stannite CuZn2InS4 (space group I-42m) by DFT-r2SCAN → band edge's slope at 300 K (valence edge at a fixed lattice) 0.09 meV/K, band edge's zero point shift (valence edge at a fixed lattice) 35 meV, band edge's shift at 300 K (valence edge at a fixed lattice) 50 meV
forsterite (dimagnesium silicate) (space group #62) by DFT-r2SCAN → band edge's slope at 300 K (valence edge at a fixed lattice) 0.36 meV/K, band edge's zero point shift (valence edge at a fixed lattice) 392 meV, band edge's shift at 300 K (valence edge at a fixed lattice) 439 meV
theta-aluminium oxide (space group #12) by DFT-r2SCAN → band edge's slope at 300 K (conduction edge at a fixed lattice) -0.27 meV/K, band edge's zero point shift (conduction edge at a fixed lattice) -259 meV, band edge's shift at 300 K (conduction edge at a fixed lattice) -295 meV
O6 Sc3 Y1 (space group #11) by DFT-r2SCAN → band edge's slope at 300 K (conduction edge at a fixed lattice) -0.08 meV/K, band edge's zero point shift (conduction edge at a fixed lattice) -174 meV, band edge's shift at 300 K (conduction edge at a fixed lattice) -180 meV
cadmium(II) telluride (space group #181) by DFT-r2SCAN → band edge's slope at 300 K (conduction edge at a fixed lattice) -0.05 meV/K, band edge's zero point shift (conduction edge at a fixed lattice) -14 meV, band edge's shift at 300 K (conduction edge at a fixed lattice) -26 meV
Sr6YAl(BO3)6 (space group R-3) by DFT-r2SCAN → band edge's slope at 300 K (valence edge at a fixed lattice) 0.67 meV/K, band edge's zero point shift (valence edge at a fixed lattice) 542 meV, band edge's shift at 300 K (valence edge at a fixed lattice) 666 meV
ordered Sn0.25Ge0.75O2 (space group #71) by DFT-r2SCAN → band edge's slope at 300 K (conduction edge at a fixed lattice) -0.13 meV/K, band edge's zero point shift (conduction edge at a fixed lattice) -130 meV, band edge's shift at 300 K (conduction edge at a fixed lattice) -146 meV
kesterite AZTS by DFT-r2SCAN → band edge's slope at 300 K (conduction edge at a fixed lattice) -0.15 meV/K, band edge's zero point shift (conduction edge at a fixed lattice) -36 meV, band edge's shift at 300 K (conduction edge at a fixed lattice) -64 meV